Computed values

Sc2RhIr [P4/mmm, #123] by DFT-PBEsol => conventional cell volume (Z = 1) 64.76 Å³
Gd2MoO6 [C2/c] by r2SCAN+U => cell volume 951.8 Å³, number of atoms in the cell 72, volume per atom 13.22 Å³
Ba2Sr2CuPdO4Se2 [I-4m2, #119] by DFT-r2SCAN => volume of the unit cell 469.2 Å³, number of atoms in the cell 24, volume per atom 19.55 Å³
InGaP2 [Pmn2_1, #31] by r2SCAN+rVV10 => cell volume V 181.0 Å³, number of atoms in the cell 8
Sc3Al2BN6 [P3m1, #156] by PET-OMAD-S (machine-learned potential) => conventional cell volume (12 atoms) 139.3 Å³
Ba2InI3F2 [I4/mmm] by DFT-r2SCAN => unit cell volume (Z = 2) 553.3 Å³
AgGaTe2 [I4/mcm] by PET-MAD-S 1.6 (machine-learned potential) => volume of the unit cell (16 atoms) 428.3 Å³
InAlS2 [I4/mcm] by DFT-r2SCAN => volume of the unit cell 373.1 Å³, number of formula units Z 4
KLaSTe [R3m, #160] by LAK => unit-cell volume (hexagonal axes) 415.0 Å³, number of formula units Z 3
K2Ta3Cl9 [C2/m, #12] by r2SCAN+rVV10 => volume of the unit cell 1383 Å³, number of formula units Z 4
Ga5N2P2As [Imm2, #44] by DFT-r2SCAN => unit cell volume 332.4 Å³, number of atoms in the cell 20, volume per atom 16.62 Å³
rubidium thioarsenate (Rb3AsS4) [I-43m, #217] by DFT-PBEsol => volume of the unit cell (Z = 2) 492.1 Å³, volume per atom 30.76 Å³
Mg4Zn2STe5 [P3m1] by HSE03+SOC => unit cell volume (12 atoms) 288.6 Å³
Ba2ScAsS3O3 [Fmm2] by DFT-PBEsol => cell volume (40 atoms) 745.2 Å³
Mg2Cu [Fddd, #70] by DFT-r2SCAN => volume of the conventional unit cell (48 atoms) 847.2 Å³, volume per atom 17.65 Å³
AgCuSb2Se4 [P-1, #2] by DFT-r2SCAN => volume of the unit cell (16 atoms) 416.3 Å³
Ag4Bi3SbO4S4 [I4mm, #107] by SevenNet-l3i5+D3(BJ) (machine-learned potential) => conventional cell volume 551.3 Å³, number of atoms in the cell 32, volume per atom 17.23 Å³
CaAgPdF6 [C2/c, #15] by DFT-r2SCAN => unit cell volume 541.8 Å³, number of formula units Z 4
InGa3Al4As8 [C2, #5] by DFT-r2SCAN => unit cell volume 751.4 Å³, number of atoms in the cell 32
YAgGe [P6_3mc, #186] by DFT-PBE => unit cell volume (Z = 2) 128.2 Å³, volume per atom 21.37 Å³
NbW2Si6 [C222, #21] by PET-OMAD-S (machine-learned potential) => unit-cell volume (Z = 2) 245.5 Å³
SrPt2ZnIn [I-4m2] by DFT-PBEsol => cell volume V 209.4 Å³, number of formula units Z 2
RuCu3Al4 [P4/mmm, #123] by HISS => unit cell volume 105.3 Å³, number of formula units Z 1
LiAg3O2 [Ibam, #72] by DFT-r2SCAN => unit-cell volume (Z = 4) 335.5 Å³